Computed values

Calculations on BaMgF4 (Cmc2_1, #36) with B3LYP yield a cell volume (Z = 4) of 362.6 Å³.
Calculations on RbGeCl3 (R3m, #160) with DFT (r2SCAN) yield a cell volume (hexagonal axes, Z = 3) of 479.4 Å³.
Calculations on HfSnO4 (I4_1/amd, #141) with r2SCAN+D3(BJ) yield a cell volume (24 atoms) of 309.7 Å³.
With DFT (r2SCAN), we obtain for Au2ZnGeS4 (I-42m, #121) a cell volume (16 atoms) of 338.4 Å³.
With rMS-RPBEl, we obtain for Mg3Y2Cu2 (Cmmm, #65) a cell volume of 321.1 Å³ and a number of atoms in the cell of 14.
With DFT (r2SCAN), we obtain for TiAl4 (I4/m, #87) a cell volume of 158.8 Å³, a number of atoms in the cell of 10 and a volume per atom of 15.88 Å³.
Calculations on Ga3Al2SbN3As3 (P31m, #157) with DFT-PBEsol yield a cell volume of 202.6 Å³, a number of atoms in the cell of 12 and a volume per atom of 16.89 Å³.
Calculations on MgNi7Sn4O16 (R-3m, #166) with hybrid DFT (HSE06) yield a cell volume (hexagonal axes) of 933.2 Å³ and a number of atoms in the cell of 84.
Calculations on SiO2 (R32) with DFT-PBE yield a cell volume (hexagonal axes, 27 atoms) of 442.8 Å³.
With DFT-PBE, we obtain for Hf2TaC2N (P-3m1, #164) a cell volume of 70.83 Å³ and a number of atoms in the cell of 6.
With Tersoff (force field), we obtain for CSi3 (P-4m2) (remark: doubtful: it relaxed to a cell whose proportions differ from the given one's by over 8%) a cell volume of 56.83 Å³ and a number of atoms in the cell of 4.
With hybrid DFT (HSE06), we obtain for Ti3O3N2 (Cmcm, #63) a cell volume (Z = 4) of 362.2 Å³.
Calculations on ilmenite CdTiO3 with DFT (LDA) yield a cell volume (hexagonal axes) of 339.7 Å³ and a number of atoms in the cell of 30.
With DFT (r2SCAN), we obtain for Ba3Zn2Ge2 (C2/m) a cell volume (14 atoms) of 437.1 Å³ and a volume per atom of 31.22 Å³.
With DFT-PBE, we obtain for Cs2AuAsI6 (Fm-3m, #225) a cell volume of 1667 Å³ and a number of formula units Z of 4.
Calculations on Mg2HgZnO4 (P4mm, #99) with vdW-DF-cx (remark: doubtful: it relaxed to a cell whose proportions differ from the given one's by over 8%) yield a cell volume of 90.30 Å³ and a number of formula units Z of 1.